Ag2MnO3 (P41212) by r2SCAN+U -> net magnetic moment 3.0 μB per formula unit
CsTaWO6 (P4122, tetragonal) by DFT (r2SCAN) -> net magnetic moment 0.00 μB per formula unit
BaSn2O5 (I-4m2) by DFT (r2SCAN) -> net magnetic moment 0.00 μB per formula unit
DyCuSb2 (P4/nmm, tetragonal) by hybrid DFT (HSE06) (remark: other calculations of this phase find no net moment) -> net magnetic moment 4.67 μB per formula unit
K2WCl6 (C2/m, monoclinic) by r2SCAN+U -> net magnetic moment 0.00 μB per formula unit
Ac3Mg2TcO9 (P-3m1, trigonal) by DFT (r2SCAN) -> net magnetic moment 2.00 μB per formula unit
WFeIr2 (I4/mmm, tetragonal) by DFT (r2SCAN) -> net magnetic moment 2.73 μB per formula unit
Zn23PdO24 (C2/m, monoclinic) by DFT (r2SCAN) -> net magnetic moment 0.00 μB per formula unit